Crystal, System, Theory, Lattice thermal conductivity along c at 600 K by the Boltzmann equation in r2SCAN [W/(m K)]
zinc-blende MgO, temperature: 600, r2SCAN+rVV10, 59.22